Calculated properties

Formula; Space group; System; Functional; Remark; Result
Tl2SbOF5; I4mm; -; r2SCAN+rVV10; -; V/N 17.6 Å3/atom
CdI; P-3m1; -; HSE06 hybrid DFT; -; computed energy band gap 2.55 eV
C8H4O8Pb2; P-1; -; r2SCAN+rVV10; -; "bulk/shear modulus ratio 2.33; longitudinal speed of sound 3.71 km/s; transverse elastic wave velocity vt 1.94 km/s; average sound velocity 2.17 km/s; θ_Debye 292 K; κ_min 0.86 W m⁻¹ K⁻¹"
AsTeSe4; C2/m; -; r2SCAN+rVV10; -; "As 4s projected DOS at the Fermi level (states/eV per As atom) 0.21; As 4p projected DOS at the Fermi level (states/eV per As atom) 0.032; Te 5s projected DOS at the Fermi level (states/eV per Te atom) 0.17; Te 5p projected DOS at the Fermi level (states/eV per Te atom) 0.046; Se 4p projected DOS at the Fermi level (states/eV per Se atom) 0.54"
trigonal ordered Cd₀.₆₂₅Hg₀.₃₇₅S; P3m1, No. 156; -; DFT (PBEsol); doubtful: the gap is so narrow that the bands may be inverted; harmonic mean of the directional hole effective masses 0.158 m0
cubic MnZrF6; Fm-3m; -; r2SCAN+U; -; site-averaged Mn spin moment (incl. induced contributions) 5 Bohr magnetons
tetragonal HfRhIn₅ intermetallic; P4/mmm, No. 123; -; r2SCAN+rVV10; -; ΔEf -0.30 eV per atom
cubic ordered AlSb₀.₁₂₅As₀.₈₇₅; F-43m, No. 216; neutral Al vacancy (VAl), site 16e at 0.13 0.13 0.13, Al-rich; r2SCAN meta-GGA; -; unrelaxed E_form 4.29 eV
monoclinic AgBSe₂; C2/c, No. 15; holes; HSE06+SOC; -; "maximum power factor per unit relaxation time (PF/τ) at 300 K 11 ×10¹⁰ W/(m K² s); maximum power factor per unit relaxation time (PF/τ) at 600 K 28 ×10¹⁰ W/(m K² s); maximum power factor per unit relaxation time (PF/τ) at 900 K 43 ×10¹⁰ W/(m K² s)"
MgHgCdS3; P3m1; -; DFT (PBEsol); without LO-TO splitting; top zone-centre optical mode 346 cm-1
orthorhombic Ca₂Ir₅B₄ (calcium iridium boride); Fmmm, No. 69; (1 1 1) slab, terminated by half a layer of Ir over Ca; r2SCAN meta-GGA; -; surface formation energy 2.13 J/m²
CsHg(NO3)Cl2; P63/mmc; -; r2SCAN meta-GGA; -; "principal EFG component Vzz at the Cs site 8.09 ×10²¹ V/m²; asymmetry parameter η of the Cs EFG tensor 0.00; Cs quadrupolar coupling magnitude 0.671 MHz; maximum cesium nuclear quadrupole resonance (NQR) frequency 0.144 MHz; asymmetry parameter η of the N EFG tensor 0.00"